DFT results

Crystal  Symmetry  Method  Relative contribution of polar optical phonons to hole scattering in the pure crystal at 600 K [%]  Ratio of the maximum p-type power factor along the best axis to the worst-axis power factor at the same carrier concentration (AMSET, 600 K)  Maximum p-type power factor along the best axis at 600 K from AMSET [μW/(cm K²)]  AMSET electrical conductivity at 600 K for a hole concentration of 10¹⁹ cm⁻³ [S/cm]  Hole mobility at p = 10¹⁹ cm⁻³ and 600 K (AMSET) [cm²/Vs]
K2WSe4  Pnma  AMSET without the carriers' screening of phonons (r2SCAN's bands fitted to HSE06's, with spin-orbit coupling)  98  22.3  5.8  4  2